## platinum sulfide (PtS) (P4$_{2}$/m), Ge-for-S substitution (Ge$_{\mathrm{S}}$), substitution level 1/16
HSE06 results
energy of substitution: 1.87 eV

## cation-ordered rock-salt Li$_{3}$NbO$_{4}$(100)/cubic IrP$_{3}$(100)
r2SCAN+rVV10 results
work of separation per unit area: 0.716 J/m²
shortest film–substrate distance: 1.66 Å
potential step due to the interface dipole: -1.43 eV

## RbSbTe$_{2}$ (R$\bar{3}$m)
PBEsol results
V/N: 36.3 Å³ per atom

## sodium thallium silver bromide (Na$_{2}$TlAg$_{3}$Br$_{6}$) (C2/m)
r2SCAN+rVV10 results
average QTAIM atomic volume of Na: 9.9 Å³
average QTAIM atomic volume of Tl: 29.0 Å³
average QTAIM atomic volume of Ag: 20.5 Å³
average QTAIM atomic volume of Br: 34.1 Å³

## copper cobalt oxide (CuCoO$_{2}$) (C2/m)
r2SCAN, with a whole hole results
full-core-hole (FCH) O 1s photoabsorption cross section at the lowest-energy peak: 0.501 Mb
position of the first O K-edge XANES peak (full core hole): 530.0 eV
energy of the first inflection in the oxygen K-edge XANES in the full core-hole (FCH) approximation: 529.6 eV
position of the most intense feature in the oxygen K-edge spectrum calculated with a full 1s hole: 538.3 eV

## copper iridium fluoride (CuIrF$_{6}$) (C2/c)
r2SCAN shifted to the HSE06 gap results
calculated absorption onset energy minus bandgap: 0.08 eV
direct-transition absorption onset at α = 10 × 10⁴ cm⁻¹: 2.17 eV
α at 589 nm (direct transitions only): 1.8 per μm
ideal solar cell efficiency for a 0.5 μm thick absorber with direct absorption only: 20.3 %

## aluminum telluride (AlTe$_{3}$) (P$\bar{3}$m1)
r2SCAN+D4 results
modulus of rigidity (G): 16 GPa
modulus of elasticity in tension: 39 GPa

## intermetallic PtZn$_{2}$Ga (C2/m)
r2SCAN results
platinum 5d density of states at the Fermi energy per eV per platinum atom: 0.18
zinc 3d density of states at the Fermi energy per eV per zinc atom: 0.008
gallium 4s density of states at the Fermi energy per eV per gallium atom: 0.048
gallium 4p density of states at the Fermi energy per eV per gallium atom: 0.29

## LaAgAuSi2 (I-4m2)
r2SCAN results
reflectance at 450 nm: 50 %
reflectance at 550 nm: 48 %
reflectance at 633 nm: 45 %
reflectance at 650 nm: 45 %

## magnesium copper phosphide (MgCuP) (P$\bar{6}$2m)
r2SCAN results
DOS at the Fermi level: 0.006 per eV per atom

## TiGeO$_{4}$ (Cmmm)
r2SCAN results
average lattice thermal conductivity at 300 K: 23.42 W/(m·K)
average lattice thermal conductivity of the isotopically pure crystal at 300 K: 23.87 W/(m·K)

## intermetallic SrAgAl (P2$_{1}$/c)
r2SCAN results
zz component of the Sr electric-field-gradient tensor in its principal axis system: 2.25 ×10²¹ V/m²
EFG asymmetry parameter η at the Sr site: 0.88
absolute value of the nuclear quadrupole coupling constant of strontium: 16.6 MHz
highest pure quadrupole resonance frequency of strontium: 2.59 MHz
zz component of the Ag electric-field-gradient tensor in its principal axis system: 13.8 ×10²¹ V/m²
EFG asymmetry parameter η at the Ag site: 0.17

## magnesium phosphide (Mg$_{3}$P$_{2}$) (P$\bar{3}$m1)
PBEsol results
electron band mass: 0.33 m₀

## bismuth gallium oxide (Bi$_{3}$Ga$_{5}$O$_{12}$) (Ia$\bar{3}$d), native Ga interstitial (Ga$_{\mathrm{i}}$)
r2SCAN with HSE06 band edges results
remark: further charges may be stable
E$_{ZPL}$ (hole capture, initial charge +1): 2.61 eV
reorganization energy for hole capture by the q = +1 defect: 1.08 eV
average phonon energy ⟨ħω⟩ for hole trapping at a defect of charge +1: 46 meV
classical hole capture barrier from the configuration coordinate diagram (initial charge +1): 0.55 eV
PL peak position for radiative hole capture by the +1 charge state: 1.53 eV
emission linewidth at 300 K for hole capture by the +1 charge state: 0.62 eV

## SrZnSnSe4 (Ama2)
r2SCAN+rVV10 results
calculated bandgap: 2.10 eV
measured: SrZnSnSe4 (orthorhombic): band gap = 2.14 eV

## intermetallic UPuFeIr (F$\bar{4}$3m)
r2SCAN results
uranium 6d density of states at the Fermi energy per eV per uranium atom: 0.26
uranium 5f density of states at the Fermi energy per eV per uranium atom: 0.83
plutonium 6d density of states at the Fermi energy per eV per plutonium atom: 0.30
plutonium 5f density of states at the Fermi energy per eV per plutonium atom: 1.14
iron 3d density of states at the Fermi energy per eV per iron atom: 0.35
iridium 5d density of states at the Fermi energy per eV per iridium atom: 0.33

## strontium zinc oxide (Sr$_{2}$ZnO$_{3}$) (C2/c)
r2SCAN results
E$_{form}$: -2.53 eV per atom

## RbNiSbF6 (P3)
PBEsol results
E$_{form}$: -2.19 eV per atom

## Si2ON2 (Cmc21), Co on Si's site
r2SCAN with HSE06 band edges results
E$_{ZPL}$ (hole capture, initial charge -2): 3.91 eV
reorganization energy for hole capture by the q = -2 defect: 0.66 eV
average phonon energy ⟨ħω⟩ for hole trapping at a defect of charge -2: 106 meV
lower limit on the Huang–Rhys factor for hole capture by a center of charge -2: 6.3
classical hole capture barrier from the configuration coordinate diagram (initial charge -2): 3.95 eV
PL peak position for radiative hole capture by the -2 charge state: 3.24 eV

## intermetallic SrCa$_{4}$Pd (Immm)
r2SCAN results
ρλ along the worst axis: 33.1 ×10⁻¹⁶ Ω m²

## intermetallic Mg$_{4}$IrPtAl$_{2}$ (P$\bar{6}$m2)
r2SCAN results
elastic stiffness constant C$_{11}$: 189 GPa
elastic stiffness constant C$_{12}$: 91.4 GPa
elastic stiffness constant C$_{13}$: 58.9 GPa
elastic stiffness constant C$_{33}$: 127 GPa
elastic stiffness constant C$_{44}$: 53.8 GPa

## Zn$_{3}$Co$_{6}$Si$_{2}$Ge (Cmmm), (001) plane strained biaxially by +1%
PBEsol results
lowest zone-centre optic mode frequency (negative when imaginary): 124.8 1/cm

## intermetallic MgZrHg$_{2}$ (P4/mmm)
r2SCAN results
4d-projected electron count per Zr site in the occupied bands: 3.5
barycentre of the filled part of the Zr 4d band referenced to the Fermi energy: -1.60 eV
5d-projected electron count per Hg site in the occupied bands: 9.9
barycentre of the filled part of the Hg 5d band referenced to the Fermi energy: -7.94 eV

## Fm-3m LaMg3(100) on Fm-3m CaO(100), fit 2
r2SCAN+rVV10 results
remark: this method failed a lab check: work of separation
work of separation per unit area: 0.705 J/m²

## BaBOF$_{3}$ (P2$_{1}$/c), 300 K
r2SCAN results
third- to second-order force ratio F$_{3}$/F$_{2}$ in percent at classical thermal displacements: 14
four-phonon share of heat-carrying phonon scattering in per cent: 15
wave-like tunneling share of κ$_{L}$ in percent: 13

## vertical BiOCl/ZrNBr heterostructure of monolayers
r2SCAN+rVV10 with HSE06 band edges results
remark: this method failed a lab check: barrier for holes
VBO (ZrNBr relative to BiOCl): 1.20 eV

## Na$_{2}$U$_{3}$O$_{20}$P$_{4}$ (P$\bar{1}$)
r2SCAN results
E$_{hull}$: 0.0 meV per atom
crystal binding energy relative to isolated atoms: 5.85 eV per atom
mass per unit volume: 4.72 g/cm³
DFT+SOC formation energy: -2.797 eV per atom

## crystalline ScTaC$_{2}$/ZrO$_{2}$ gate stack, with 7 O/nm² at the interface
r2SCAN with HSE06 band edges results
remark: a learned potential made the glass; doubtful
φ$_{Bp}$: 4.202 eV

## magnesium lead fluoride (MgPbF$_{6}$) (R$\bar{3}$), (11$\bar{2}$0) slab, 5.3 Å slab
r2SCAN results
E$_{vac}$ − E$_{VBM}$: 9.81 eV

## titanium tantalum molybdenum silicide (Ti$_{2}$TaMoSi$_{4}$) (Pmm2)
PET-OMat-S (machine-learned potential) results
remark: without LO-TO splitting
maximum zone-center phonon frequency (no LO-TO splitting): 411 1/cm

## strontium yttrium molybdenum oxide (Sr$_{2}$YMoO$_{6}$) (C2/m)
r2SCAN+U results
ΔE to next VB (same spin): 1.64 eV

## V2Mn3CoGa2 (R3m)
r2SCAN results
elastic stiffness constant C$_{11}$: 233 GPa
elastic stiffness constant C$_{12}$: 65.6 GPa
elastic stiffness constant C$_{13}$: 36.2 GPa
elastic stiffness constant C$_{33}$: 276 GPa
elastic stiffness constant C$_{44}$: 38.5 GPa
elastic stiffness constant C$_{14}$: -36.5 GPa